Calculated properties

crystal  space group  theory  remark  result
La2YO3  C2/m  DFT (PBEsol)  -  unit-cell volume (12 atoms) 185.4 Å³
Sc₅Se₆  C2/m  r2SCAN meta-GGA  -  cell volume V 479.6 Å³; number of formula units Z 2; volume per atom 21.80 Å³
Cu₂AgAu  P4/mmm  DFT (PBE)  doubtful: it relaxed to a cell whose proportions differ from the given one's by over 8%  cell volume V (4 atoms) 59.47 Å³; volume per atom 14.87 Å³
In₂BN₂P  Imm2  r2SCAN meta-GGA  -  conventional cell volume (12 atoms) 171.1 Å³; volume per atom 14.26 Å³
Ru₄GeSi₃  R3  DFT (PBEsol)  -  cell volume V (hexagonal axes) 316.7 Å³; number of formula units Z 3; volume per atom 13.19 Å³
ZrS₂  P4₂/nmc  AM05  -  unit cell volume (Z = 2) 120.3 Å³
tetragonal scheelite VBiO₄  -  rVV10  -  unit cell volume (Z = 4) 316.6 Å³
GeBiGaS₄  I4̄m2  DFT-LDA  -  unit cell volume (Z = 2) 288.5 Å³
In4Sn3O12  P1  r2SCAN meta-GGA  -  conventional cell volume 462.5 Å³; number of formula units Z 2
Cr2PBr2I  Pmm2  rev-vdW-DF2  -  cell volume V (6 atoms) 146.5 Å³; volume per atom 24.41 Å³
NbLiCl₃  P6₃/mmc  r2SCAN meta-GGA  -  unit-cell volume (Z = 2) 281.5 Å³
Bi2Ir2O7  Imma  r2SCAN meta-GGA  -  volume of the unit cell (Z = 4) 551.8 Å³
Ba2Pt  Pnnm  DFT (PBE)  -  cell volume 263.5 Å³; number of atoms in the cell 6
Li8Mn3Ge4O15  Cm  r2SCAN+U  -  volume of the conventional unit cell 673.2 Å³; number of atoms in the cell 60
ZnAsP  P3m1  DFT-LDA  -  volume of the conventional unit cell 50.41 Å³; number of formula units Z 1
cubic TiPbO₃  -  PET-MAD-S 1.6 (machine-learned potential)  -  unit cell volume 60.90 Å³; number of atoms in the cell 5
Tl4V2O6(OH)2·H2O  C2  r2SCAN+rVV10  -  unit cell volume 573.0 Å³; number of formula units Z 2
SbInS3  R3c  SCAN+rVV10  -  conventional cell volume (hexagonal axes) 732.0 Å³; number of atoms in the cell 30
Rh₄Ti₂SiGe  Cmmm  WC  -  cell volume 221.0 Å³; number of formula units Z 2
1T-TiS₂  -  r2SCAN+D3(BJ)  -  volume of the unit cell 57.02 Å³; number of formula units Z 1
MoMn₂O₆  P1̄  r2SCAN+U  -  volume of the conventional unit cell 789.1 Å³; number of formula units Z 8; volume per atom 10.96 Å³
RuCo₃Sb₈  P2/m  r2SCAN meta-GGA  -  volume of the conventional unit cell (Z = 1) 245.4 Å³
Mg  R-3m  PBE+D3  -  conventional cell volume (hexagonal axes, 9 atoms) 205.2 Å³
Ca₂Sr₂As₂S  I4/mmm  PET-OMat-S (machine-learned potential)  -  unit-cell volume (14 atoms) 428.0 Å³
AlIn₂Sb₃  I4/mmm  DFT (PBEsol)  -  unit cell volume 312.2 Å³; number of atoms in the cell 12
ZnLiRbS₂  I4̄m2  r2SCAN meta-GGA  -  unit-cell volume 215.8 Å³; number of atoms in the cell 10; volume per atom 21.58 Å³
Zr₉Y₂₀N₃₂  R32  HSE06 hybrid DFT  -  unit cell volume (hexagonal axes) 2613 Å³; number of atoms in the cell 183
InNbO4  P21212  MS1  -  conventional cell volume (Z = 2) 147.6 Å³
rock salt PbTe  -  WC  -  unit cell volume (8 atoms) 271.5 Å³
VRuO₅  Cc  r2SCAN+rVV10  -  unit cell volume 287.8 Å³; number of formula units Z 4
Sn₄Ag₃Sr₂Ge  P4̄m2  r2SCAN meta-GGA  -  cell volume V 257.7 Å³; number of formula units Z 1
RuLuKH₆  F4̄3m  r2SCAN+D3(BJ)-ATM  -  cell volume V 366.9 Å³; number of formula units Z 4